Computed values

trigonal RbNaPaBr<sub>6</sub> (P-31c); r²SCAN+rVV10 shifted to the HSE06 gap; direct absorption edge (α = 1 μm⁻¹) 4.78 eV; calculated absorption onset energy minus bandgap 1.39 eV; direct absorption edge (α = 10 μm⁻¹) 5.89 eV; α<sub>dir</sub>(589 nm) 0.00 per μm; limiting efficiency of a 0.5-micrometre-thick solar cell based on the direct absorption spectrum 0.1 %
CsTlCoCl6 (C2); r²SCAN+U+rVV10 shifted to the HSE06 gap; direct absorption edge (α = 1 μm⁻¹) 3.64 eV; calculated absorption onset energy minus bandgap 0.24 eV; direct absorption edge (α = 10 μm⁻¹) 4.16 eV; α<sub>dir</sub>(589 nm) 0.00 per μm; limiting efficiency of a 0.5-micrometre-thick solar cell based on the direct absorption spectrum 0.8 %
monoclinic Cs<sub>3</sub>PrSm<sub>2</sub>Se<sub>6</sub> (C2/m); r²SCAN+rVV10 shifted to the HSE06 gap (remark: 4f levels left out); direct absorption edge (α = 1 μm⁻¹) 3.13 eV; calculated absorption onset energy minus bandgap 0.57 eV; direct absorption edge (α = 10 μm⁻¹) 3.24 eV; α<sub>dir</sub>(589 nm) 0.00 per μm; limiting efficiency of a 0.5-micrometre-thick solar cell based on the direct absorption spectrum 2.7 %
monoclinic Li<sub>2</sub>Ni<sub>3</sub>(P<sub>2</sub>O<sub>7</sub>)<sub>2</sub> (P2<sub>1</sub>/c); r²SCAN+U shifted to the HSE06 gap; direct absorption edge (α = 1 μm⁻¹) 5.62 eV; calculated absorption onset energy minus bandgap 0.05 eV; direct absorption edge (α = 10 μm⁻¹) 6.47 eV; α<sub>dir</sub>(589 nm) 0.00 per μm; limiting efficiency of a 0.5-micrometre-thick solar cell based on the direct absorption spectrum 0.0 %
triclinic Li<sub>2</sub>Ba<sub>2</sub>Pb<sub>7</sub>(P<sub>4</sub>O<sub>13</sub>)<sub>2</sub>(P<sub>2</sub>O<sub>7</sub>)<sub>2</sub> (P-1); r²SCAN shifted to the HSE06 gap+SOC; direct absorption edge (α = 1 μm⁻¹) 5.02 eV; calculated absorption onset energy minus bandgap 0.03 eV; direct absorption edge (α = 10 μm⁻¹) 5.39 eV; α<sub>dir</sub>(589 nm) 0.00 per μm; limiting efficiency of a 0.5-micrometre-thick solar cell based on the direct absorption spectrum 0.0 %
triclinic C<sub>7</sub>H<sub>12</sub>Li<sub>2</sub>O<sub>11</sub>S (P-1); r²SCAN+rVV10 shifted to the HSE06 gap; direct absorption edge (α = 1 μm⁻¹) 3.77 eV; calculated absorption onset energy minus bandgap 0.04 eV; direct absorption edge (α = 10 μm⁻¹) 3.77 eV; α<sub>dir</sub>(589 nm) 0.00 per μm; limiting efficiency of a 0.5-micrometre-thick solar cell based on the direct absorption spectrum 0.3 %
monoclinic Tl<sub>2</sub>(OH)Cl (P2<sub>1</sub>/m); r²SCAN+rVV10 shifted to the HSE06 gap; direct absorption edge (α = 1 μm⁻¹) 2.95 eV; calculated absorption onset energy minus bandgap 0.23 eV; direct absorption edge (α = 10 μm⁻¹) 3.36 eV; α<sub>dir</sub>(589 nm) 0.00 per μm; limiting efficiency of a 0.5-micrometre-thick solar cell based on the direct absorption spectrum 4.7 %
monoclinic Cs<sub>2</sub>NaTl<sub>3</sub>Br<sub>6</sub> (C2/m); r²SCAN+rVV10 shifted to the HSE06 gap; direct absorption edge (α = 1 μm⁻¹) 4.22 eV; calculated absorption onset energy minus bandgap 0.32 eV; direct absorption edge (α = 10 μm⁻¹) 4.84 eV; α<sub>dir</sub>(589 nm) 0.00 per μm; limiting efficiency of a 0.5-micrometre-thick solar cell based on the direct absorption spectrum 0.0 %
monazite-type SrCrO<sub>4</sub>; r²SCAN shifted to the HSE06 gap; direct absorption edge (α = 1 μm⁻¹) 4.31 eV; calculated absorption onset energy minus bandgap 0.03 eV; direct absorption edge (α = 10 μm⁻¹) 4.42 eV; α<sub>dir</sub>(589 nm) 0.00 per μm; limiting efficiency of a 0.5-micrometre-thick solar cell based on the direct absorption spectrum 0.0 %
trigonal CsKPuCl<sub>6</sub> (P-31c); r²SCAN+rVV10 shifted to the HSE06 gap; direct absorption edge (α = 1 μm⁻¹) 3.74 eV; calculated absorption onset energy minus bandgap 0.78 eV; direct absorption edge (α = 10 μm⁻¹) 4.13 eV; α<sub>dir</sub>(589 nm) 0.00 per μm; limiting efficiency of a 0.5-micrometre-thick solar cell based on the direct absorption spectrum 1.2 %
monoclinic Ge<sub>2</sub>BrF<sub>4</sub> (C2); r²SCAN+rVV10 shifted to the HSE06 gap; direct absorption edge (α = 1 μm⁻¹) 4.84 eV; calculated absorption onset energy minus bandgap 0.37 eV; direct absorption edge (α = 10 μm⁻¹) 5.45 eV; α<sub>dir</sub>(589 nm) 0.00 per μm; limiting efficiency of a 0.5-micrometre-thick solar cell based on the direct absorption spectrum 0.0 %
monoclinic Tl<sub>2</sub>Ti<sub>2</sub>O<sub>7</sub> (C2/m); r²SCAN shifted to the HSE06 gap; direct absorption edge (α = 1 μm⁻¹) 3.31 eV; calculated absorption onset energy minus bandgap 0.15 eV; direct absorption edge (α = 10 μm⁻¹) 4.25 eV; α<sub>dir</sub>(589 nm) 0.00 per μm; limiting efficiency of a 0.5-micrometre-thick solar cell based on the direct absorption spectrum 1.9 %